Calculated properties

NaCl-type rubidium iodide was studied in LDA, where its volume of the conventional unit cell (8 atoms) equals 358.2 Å³ and its volume per atom equals 44.77 Å³.
Within r²SCAN+rVV10, AgAuInAlTe₄ [I-4, #82] is found to have a volume of the conventional unit cell of 503.4 Å³ and a number of formula units Z of 2.